Crystal & Symmetry & Case & Method & Remark & Result \\
\hline
TaCr₂B₆ & P6/mmm & - & r2SCAN & - & ΔE_f -0.47 eV/atom \\
C18H18N2O8 & P-1 & - & r²SCAN+rVV10 & - & main component V_zz of the EFG tensor at N -7.33 ×10²¹ V/m²; η of the EFG at N 0.21; size of the N NMR quadrupolar coupling C_Q 3.62 MHz; N NQR frequency ν_NQR (highest line) 2.91 MHz \\
RbNiSnS₃ & P2₁/m & - & r²SCAN+rVV10 & - & DOS at the Fermi level (SOC included) 0.14 per eV per atom \\
Rb2LiGaAs2 & Ibam & - & r²SCAN+rVV10 shifted to the HSE06 gap & - & calculated onset–gap separation (E_onset − E_gap) 0.20 eV; photon energy at which the direct absorption coefficient reaches 10 μm⁻¹ 2.37 eV; direct-transition absorption coefficient α(589 nm) 2.0 per μm; limiting efficiency of a 0.5-micrometre-thick solar cell based on the direct absorption spectrum 21.3 % \\
Tl₃As₂Br₉ & Cm & - & r²SCAN+rVV10 shifted to the HSE06 gap & - & calculated onset–gap separation (E_onset − E_gap) 0.08 eV; photon energy at which the direct absorption coefficient reaches 10 μm⁻¹ 2.91 eV; direct-transition absorption coefficient α(589 nm) 0.00 per μm; limiting efficiency of a 0.5-micrometre-thick solar cell based on the direct absorption spectrum 10.3 % \\
Ba₄Zr₃PbO₁₂ & Im-3m & under uniaxial strain of -0.8% in the [111] direction & r²SCAN+rVV10 & - & strain energy 0.655 meV atom⁻¹; uniaxial tensile stress (negative in compression) -1.760 GPa \\
Ir₅AuZn₆ & Immm & - & r2SCAN & - & average Bader volume per Ir atom 17.9 Å3; average Bader volume per Au atom 17.7 Å3; average Bader volume per Zn atom 9.7 Å3 \\
MnNi₄ & I4/m & - & r2SCAN & - & optical dielectric constant (real part, 633 nm) -10; ε_2 at 633 nm 24 \\
Fe2Ni9Ir & P4/mmm & - & r2SCAN & - & on-site magnetic moment m_Fe 3.19 Bohr magnetons; on-site magnetic moment m_Ir 0.82 Bohr magnetons \\
Ti2Nb2Co & I4/mmm & - & r2SCAN & - & C_abs/V of a small sphere in water (400–700 nm) 12 μm²/μm³; C_abs/V of a small sphere in water (700–1350 nm) 3.6 μm²/μm³ \\
M-type lutetium tantalate & C2/c & Luᵢ defect, defect formation energy minimized over growth conditions & r²SCAN with HSE06 band edges & - & defect formation energy at mid-gap 2.52 eV \\
ScNiPtGa & P-3m1 & - & r2SCAN & - & absorptive part of the interband relative permittivity at 3 eV 13; absorptive part of the interband relative permittivity at 5 eV 7.1 \\
a-Si-Mg-O (cation ratio Si:Mg = 55:45) & - & - & r²SCAN+rVV10 & a learned potential made the glass & specific mass 2.67 g/cm³ \\
Ni3Sn4 & C2/m & at 15 GPa & PET-OMat-S (machine-learned potential) & - & lowest optical phonon frequency at Γ (imaginary shown as negative) 105.7 cm⁻¹ \\
Cr2CAs & P63/mmc & double counting: fixed, bands: pbesol, kelvin: 600 & PBEsol+DMFT at 600 K with a fixed double counting & - & magnetic-ion PDOS normalized to the total DOS at the poorer DMFT gap edge (0 when the gap is absent or determined by a wide band) 0.00 % \\
fcc Pd(111)/trigonal La₂O₂S(0001), coincidence cell 2 & - & - & r²SCAN+rVV10 & this method failed a lab check: work of separation & ideal work of separation (W_sep) 1.38 J/m^2 \\
La₂NiGa₈ & P4/mmm & - & r2SCAN & - & ρλ along the worst axis 31.7 ×10⁻¹⁶ Ω m² \\
CoAsS (cobalt sulfarsenide) & P2₁3 & - & r2SCAN & - & frequency of the most intense IR-active phonon 357 cm⁻¹; integrated intensity of the strongest infrared absorption band 390 km/mol; infrared intensity sum 918 km/mol; highest polar LO phonon frequency 400 cm⁻¹ \\
MgCr(CO3)2 & P21/c & - & r²SCAN+U+rVV10 & - & ΔE_f -1.99 eV/atom \\
K₃ScU₂Se₆ & C2/m & - & r²SCAN+rVV10 & - & electron mass parallel to the b-axis 0.25 m₀; effective mass of electrons along the crystallographic a axis 0.26 m₀; m_e* (⊥ ab) 0.88 m₀ \\
Mg₂In₃Ga₂ & P-1 & - & r2SCAN & - & absorptive part of the interband relative permittivity at 3 eV 12; absorptive part of the interband relative permittivity at 5 eV 2.1 \\
ScTi₇Ni₄ & Cm & distant dopant pair & HISS & doubtful: it includes the strain energy of another functional's geometry & binding energy E_b of the defect pair (negative for attraction) -0.258 eV \\
LaNi₄As₃ & P4/mmm & - & r2SCAN & - & size of the Ni NMR quadrupolar coupling C_Q 6.19 MHz; Ni NQR frequency ν_NQR (highest line) 3.12 MHz \\
ilmenite AgSbO3 & R-3 & - & r²SCAN + SOC & The undoped crystal's own electrons and holes change the coefficient by 10 μV/K or more up to 10¹⁹ per cm³ at 600 K and up to 10²⁰ at 900 K, and the second set's often at heavier doping and lower temperature too. Those values, of which some even have their sign reversed, hang on the gap, and on giving electrons and holes the same relaxation time. r2SCAN usually makes a gap too narrow. HSE06 gives these bands a gap of 1.79 eV & intrinsic electron or hole concentration at 600 K 3.2e+17 per cm³; intrinsic electron or hole concentration at 900 K 4.3e+18 per cm³ \\
tetragonal perovskite barium titanate & - & Mo_Ba defect & DD-RSH-CAM & By its imaginary polar vibration the perfect crystal would distort at 0 K, and these numbers are for the undistorted form & ZPL energy for electron capture by the +4 charge state 2.22 eV; relaxation energy E_rel (electron capture, initial charge +4) 1.21 eV; average phonon energy ⟨ħω⟩ for electron trapping at a defect of charge +4 85 meV; lower bound on the electron–phonon coupling strength (Huang–Rhys S) for electron capture at defect charge +4 14.2; configuration-coordinate crossing-point barrier for electron capture by the +4 charge state 0.21 eV; luminescence peak if a centre of charge +4 captures an electron radiatively 1.01 eV \\
Ca3Te2Se & Immm & - & r²SCAN + SOC & - & Seebeck coefficient α at 900 K without doping -237 uV/K \\
LaAlTeSe & Pm & 1 + 1 superlattice & PBEsol & - & ΔE_f -1.17 eV/atom \\
IrTe₆Cl₃ & R-3c & - & r²SCAN+rVV10 & - & hydrostatic pressure coefficient of the energy gap -79.0 meV/GPa; calculated V(dE_g/dV) 1.98 eV; bulk modulus B 25.1 GPa \\
AgZnF5 & P-1 & - & r2SCAN & - & shear modulus μ 19.2 GPa; Young's modulus E 45.9 GPa; Poisson ratio 0.19; volumetric mass density 4.69 g/cm³; bulk modulus B 17.2 GPa; universal elastic anisotropy (A_U) 4.5 \\
ThCu₂ & P6/mmm & - & PBEsol + SOC & - & resistivity ρ_a at T = 300 K 29 μΩ·cm; c-axis resistivity at 300 K 36 μΩ·cm \\
eta-AuSn₄ & Ccce & - & r2SCAN & - & room-temperature resistivity 32.0 μΩ·cm \\
Pt2AuAl & P4/mmm & - & r2SCAN & - & ⟨q_Bader⟩(Pt) -0.80 e; ⟨q_Bader⟩(Au) -0.44 e; ⟨q_Bader⟩(Al) 2.05 e \\